At the HSE06+D3 level, InP₂S₆Sc (space group P3̄, No. 147) shows a conventional cell volume (Z = 2) of 451.2 Å³. At the DFT-PBEsol level, layered LiCoO2 (space group R-3m) shows a conventional cell volume (hexagonal axes, Z = 3) of 94.97 Å³. At the PET-OMat-S (machine-learned potential) level, Ni3Sn4 (space group C2/m) shows a conventional cell volume of 254.9 Å³ and a number of formula units Z of 2. According to r2SCAN+D3(BJ)-ATM+SOC, BiSbSSe2 (space group P2/m) has a conventional cell volume (10 atoms) of 271.5 Å³. According to CHGNet 0.3.0 (machine-learned potential), Al₃BP₄ (space group R3m, No. 160) has a conventional cell volume (hexagonal axes) of 437.3 Å³, a number of formula units Z of 3 and a volume per atom of 18.22 Å³. According to DFT-PBE, AsO₆PbSb (space group P312, No. 149) has a conventional cell volume of 128.2 Å³ and a number of atoms in the cell of 9. According to DFT-r2SCAN, AlB2-type B₂Hf has a conventional cell volume of 29.57 Å³ and a number of formula units Z of 1. At the r2SCAN+SOC level, IrMoPd₂ (space group Cmcm, No. 63) shows a conventional cell volume (16 atoms) of 235.7 Å³.